Computed values

Formula	Symmetry	Method	Remark	Magnetic moment [μB per formula unit]
Al3Si	Pm-3m	DFT (r2SCAN)	-	0.00
Sr3Ga2Ge4	P31m	DFT (r2SCAN)	-	0.00
Cu2Co	P-3m1	DFT (LDA)	-	1.25
elpasolite Cs2NaLaCl6	-	r2SCAN+rVV10	-	0.00
CaMnO(SeO3)	P-1	r2SCAN+U	-	0.00
LaRu2Ge2	I4/mmm	DFT (r2SCAN)	-	0.00
ZrAu5Al2	P4/mmm	DFT (r2SCAN)	the magnetic order is undecided	0.4
BaMg2CoH8	Pmmm	r2SCAN+rVV10	-	0.00
Bi3Te4	R-3m	r2SCAN+rVV10	-	0.00
CaGe2B2O8	Pnma	DFT (r2SCAN)	-	0.00
LuFe4Al8	I4/mmm	DFT (r2SCAN)	-	6.86
KCaI3	R-3	r2SCAN+rVV10	-	0.00
Y3FeGa5	P-62m	SOGGA	another spin order may be lower	1.37
KYO2	R-3m	DFT (r2SCAN)	-	0.00
Li2Zr9C6O6	C2/m	DFT (r2SCAN)	-	0.00
NdInVN3	Imm2	DFT (r2SCAN)	4f moments left out	0.00